First-principles data

formula & space group & method & states at the Fermi level per eV per atom of its element (V 3d) & states at the Fermi level per eV per atom of its element (Ru 4d) & states at the Fermi level per eV per atom of its element (Pt 5d) \\
\hline
V2RuPt8 & C2/m, No. 12 & DFT-r2SCAN & 1.29 & 1.64 & 0.57 \\